Simulation summary

RbMgSnTe3 [P21/m, #11] was studied in r2SCAN+rVV10, where its Mg NQCC (absolute value) equals 1.70 MHz, its maximum magnesium nuclear quadrupole resonance (NQR) frequency equals 0.453 MHz, its EFG tensor eigenvalue Vzz for Sn equals 1.28 ×10²¹ V/m² and its electric field gradient asymmetry η at the tin nucleus equals 0.19.
MgMn2Pd3 [P2/m, #10] was studied in DFT-r2SCAN, where its Mn NQCC (absolute value) equals 11.7 MHz and its maximum manganese nuclear quadrupole resonance (NQR) frequency equals 3.51 MHz.